DFT results

With MACE-MPA-0 (machine-learned potential), we obtain for TiSnO4 (#119) a cell volume V of 156.4 Å³ and a number of formula units Z of 2. With SevenNet-0 (machine-learned potential), we obtain for LaTiO2Se (P4/mmm) a cell volume V (Z = 1) of 82.79 Å³ and a volume per atom of 16.56 Å³. With PET-OMAD-S (machine-learned potential), we obtain for magnesium telluride (MgTe) (#160) a cell volume V (hexagonal axes) of 600.1 Å³ and a number of formula units Z of 9. With N12, we obtain for Sr3Ca3Pt3Ag2Au (#5) a cell volume (Z = 2) of 620.9 Å³. With PBEsol, we obtain for Pt4NiCu4 (#139) a conventional cell volume of 234.7 Å³, a number of atoms in the cell of 18 and a volume per atom of 13.04 Å³. With MACE-MPA-0 (machine-learned potential), we obtain for KRuAlH6 (#149) a volume of the unit cell (Z = 1) of 101.2 Å³. Calculations on double perovskite strontium aluminum niobate with PBE+D3 yield a unit cell volume of 474.0 Å³ and a number of formula units Z of 4. Calculations on hexagonal lanthanum tribromide with PBE yield a volume of the unit cell (8 atoms) of 258.9 Å³.